PBEsol gives hexagonal Zr6CrAs2 in P-62m an electronic DOS in a window of about ±0.2 eV centered on the Fermi energy of 0.831 states/eV per atom.
vdW-DF predicts that CrTi2HfN4 in R3m has an electronic DOS in a window of about ±0.2 eV centered on the Fermi energy of 0.330 states/eV per atom, a degree of spin polarisation around E_F of -23.03 % and a maximum local spin moment of 2.195 Bohr magnetons.
PBEsol predicts that a (10-10)-oriented hexagonal Pd6SiSb2 surface in P-62m (6.0 Å film) has an electronic DOS in a window of about ±0.2 eV centered on the Fermi energy of 0.481 states/eV per atom.
PBEsol predicts that tetragonal Ga2PN in P4/mmm (+2.4% biaxial strain in the (001) plane) has an electronic DOS in a window of about ±0.2 eV centered on the Fermi energy of 0.484 states/eV per atom, a mean Fermi speed of 5.030 10⁵ m/s and a mean in-plane stress (negative in compression) of 5.558 GPa.
r2SCAN gives orthorhombic Tm2Ni2Al in Immm an electronic DOS in a window of about ±0.2 eV centered on the Fermi energy of 1.592 states/eV per atom, a degree of spin polarisation around E_F of -60.76 % and a maximum local spin moment of 1.631 Bohr magnetons.
TM gives ZrCo2Zn in Fm-3m an electronic DOS in a window of about ±0.2 eV centered on the Fermi energy of 0.278 states/eV per atom and a mean Fermi speed of 3.299 10⁵ m/s.
LDA gives tetragonal PtAu2Zn3 in P4/mmm an electronic DOS in a window of about ±0.2 eV centered on the Fermi energy of 0.298 states/eV per atom.
HSE03+SOC predicts that MgCd in P4/mmm (on the lattice of PdCd) has an electronic DOS in a window of about ±0.2 eV centered on the Fermi energy of 0.258 states/eV per atom.